r²SCAN+rVV10 gives NiGeSe$_3$ (C2/m, #12) (at a temperature of 300 K) a median free path (heat carriers) of 38 nm, a median speed (heat carriers) of 2.4 km/s and a median lifetime (heat carriers) of 14 ps.
DFT-r2SCAN gives TiP-type HfAs (P6$_3$/mmc, #194) a width of hyperbolic range of 0.00 eV and a mean interband ε2 from 800 to 2500 nm of 36.
r²SCAN+U predicts that CsCoSiO4 (Pna21) has a net magnetic moment of 0.0 μB per atom.
DFT-r2SCAN gives BiMgO$_2$F (P2$_1$/m, #11) a mean Bader charge (Bi) of 1.91 e, a mean Bader charge (Mg) of 1.76 e, a mean Bader charge (O) of -1.40 e and a mean Bader charge (F) of -0.88 e.
optB88-vdW predicts that NaBaTeF (P4/nmm, #129) has a volume of 28 Å³ per atom.
DFT-r2SCAN predicts that Yb$_3$AuO$_6$ (P$\bar{1}$, #2) has a distance to the next valence band of its spin of 0.00 eV.
DFT-r2SCAN gives Mg$_3$MoO$_6$ (R3, #146) (at a temperature of 300 K) a lattice thermal conductivity (a) of 6.7 W/(m K), a lattice thermal conductivity (b) of 6.7 W/(m K) and a lattice thermal conductivity (c) of 6.1 W/(m K).
DFT-HSE06 predicts that V$_2$SSe$_3$ (Pmn2$_1$, #31) (biaxially strained by +1.5% in the (001) plane) (remark: doubtful: the run may have ended in a false, metastable or unconverged electronic or spin state) has a largest spin moment on one atom of 1.494 μB.
DFT-r2SCAN predicts that Y$_2$GaSi$_2$ (Immm, #71) has an elastic constant (C44) of 45.7 GPa, an elastic constant (C55) of 82.8 GPa and an elastic constant (C66) of 49.1 GPa.
DFT-HSE06 gives InGaBi2 (P3m1) a density of states within about 0.2 eV of the Fermi level of 0.043 states/eV per atom.
DFT-r2SCAN predicts that Zr$_5$Sn$_3$Si (P6$_3$/mcm, #193) has a states at the Fermi level of 0.52 per eV per atom.
TASK predicts that the (001) surface of Na2IrO4 (C2/m) (5.2 Å film) has a density of states within about 0.2 eV of the Fermi level of 0.570 states/eV per atom, a spin polarisation near the Fermi level of 100 % and a largest spin moment on one atom of 0.486 μB.
HSE06 + spin-orbit coupling predicts that mobile holes (h⁺) in Li$_3$AuS$_2$ (Ibam, #72) has a highest power factor over relaxation time (with a coefficient of at least 100 microvolt per K, 300 K) of 6.8 ×10¹⁰ W/(m K² s).
r²SCAN+U+rVV10 gives Cs$_3$Cu$_2$MnBr$_8$ (P$\bar{3}$m1, #164) a net magnetic moment of 0.3 μB per atom.
DFT-HSE06 gives Ba$_3$YMo$_2$O$_9$ (C2/m, #12) a sizes of the largest moments within atomic spheres (Mo) of 0.63 μB.
SOGGA predicts that the (0001) surface of MgNi$_3$ (P6$_3$/mmc, #194) (d$_{slab}$ = 4.1 Å) has a work function of 4.2 eV.